Simulation summary

Calculations on Cu vacancy in Y3CuO6 (space group P-1) with hybrid DFT (HSE06) (remark: further charges may be stable) yield a (+3/+1) charge transition level above the VBM of 0.79 eV, a (+3/+1) charge transition level below the CBM of 1.46 eV, a (+1/-1) charge transition level above the VBM of 1.24 eV, a (+1/-1) charge transition level below the CBM of 1.01 eV, a (-1/-3) charge transition level above the VBM of 1.61 eV and a (-1/-3) charge transition level below the CBM of 0.65 eV.

With DFT (r2SCAN), we obtain for Y3PtN (space group Cmcm) a SOC-corrected cohesive energy of 5.72 eV/atom.

Calculations on La12Co6Si (space group Im-3) with DFT (r2SCAN) yield an electron count per formula unit in the interstitial region of 0.58.

With HSE06 + spin-orbit coupling, we obtain for electron carriers in Zn2GeTe4 (space group I-42m) an absolute Seebeck coefficient S(T = 300 K) at doping level N = 1e+18 cm⁻³ of -397 μV/K, an absolute Seebeck coefficient S(T = 300 K) at doping level N = 1e+19 cm⁻³ of -207 μV/K, an absolute Seebeck coefficient S(T = 300 K) at doping level N = 1e+20 cm⁻³ of -80 μV/K and an absolute Seebeck coefficient S(T = 300 K) at doping level N = 1e+21 cm⁻³ of -32 μV/K.

Calculations on KAg2InF6 (space group P2_1/c) with DFT (r2SCAN) yield an E_hull of 22 meV/atom, an E_coh of 3.63 eV/atom and a mass density of 5.03 g/cc.

Calculations on CrCo2Ni9 (space group P4/mmm) with DFT (r2SCAN) yield an average volume per atom of 11 Å^3/atom.

With DFT (r2SCAN), we obtain for K3Pu(BO3)2 (space group C2/m) an electron m* (∥ b) of 3.3 m₀, a me* at 2° from the (100) plane normal of 3.5 m₀ and a conduction-band effective mass at 2° from the c axis of 12 m₀.

Calculations on Li6NiBr8 (space group Fm-3m) with r²SCAN+U yield an electron DOS mass mde of 4.3 m₀, a 300 K effective density of conduction-band states NC of 2.2e+20 cm⁻³, an energy distance to the next-lowest conduction band with the same spin orientation of 0.04 eV, a mh* of 2.2 m₀, a hole DOS mass mdh of 3.1 m₀ and a 300 K effective density of valence-band states NV of 1.3e+20 cm⁻³.